Calculated properties

At the N12 level, NaAlSe2 in I-42d shows a mean high-frequency relative permittivity of 4.661, a n$_{avg}$ (long-wavelength limit, mean over directions) of 2.159 and an optical birefringence (extraordinary minus ordinary) of 0.006.
According to r2SCAN with HSE06 band edges, the point defect Li$_{\mathrm{Zn}}$ in F6 Sn1 Zn1 in R$\bar{3}$, no. 148 (at the defect's most favorable μ limit) (remark: further charges may be stable) has a defect formation energy at the valence band maximum (q = +1) of 2.27 eV, a defect formation energy at the valence band maximum (q = 0) of 1.30 eV and a defect formation energy at the valence band maximum (q = -1) of 3.29 eV.
According to r2SCAN+rVV10 with HSE06 band edges, a film of tetragonal Sr$_{2}$TiO$_{4}$(001) on cubic AlSb(100) has a valence band offset (film relative to the substrate) of -3.18 eV and a conduction band offset (film relative to the substrate) of -1.20 eV.
According to r2SCAN, Mn3Te4 in C2/m has a second-order elastic constant C$_{46}$ of -1.4 GPa.
At the derived from HSE06, and from the study of self-trapping (r2SCAN, with the carrier's self-interaction removed), with any spin-orbit correction level, F9 O6 Rb5 Ti4 in C2/c, no. 15 shows a theoretical band gap (including any spin-orbit correction) minus the self-trapped electron level depth of 2.50 eV.
According to HSE06, N on O's site in Ca5Ga6O14 in Cmc21 (site 8b at 0.13 0.12 0.38) has a transition level ε(3+/2+) measured from the VBM of 0.84 eV, a transition level ε(3+/2+) measured down from the CBM of 4.07 eV, an acceptor ionization energy (0/1-) of 2.62 eV and a transition level ε(0/1-) measured down from the CBM of 2.29 eV.
At the r2SCAN level, As1 K1 O3 in P$\bar{1}$, no. 2 shows a centre of the most intense infrared absorption band of 771 cm^-1, an I$_{IR}$ of the strongest band of 296 km/mol, a ΣI_IR of 1703 km/mol and a highest LO frequency of the IR-active modes of 992 cm^-1.
According to r2SCAN, Zn11Sn in I41/amd has an interband part of Im ε(ω) at a photon energy of 0.5 eV of 164, an interband part of Im ε(ω) at a photon energy of 0.75 eV of 151, an interband part of Im ε(ω) at a photon energy of 1 eV of 110, an interband part of Im ε(ω) at a photon energy of 1.25 eV of 93, an interband part of Im ε(ω) at a photon energy of 1.5 eV of 74 and an interband part of Im ε(ω) at a photon energy of 2 eV of 35.